Computed values

The (001) surface of TiTa2Nb2Ni14Te in I4mm was studied in RPBE, where its RPBE adsorption energy of H equals -0.42 eV, its RPBE adsorption energy of S equals -2.75 eV and its RPBE adsorption energy of H relative to that of S equals 2.33 eV.
ZrSiTe in P4/nmm was studied in DFT-r2SCAN, where its electrical resistivity at 300 K equals 19.0 μΩ-cm.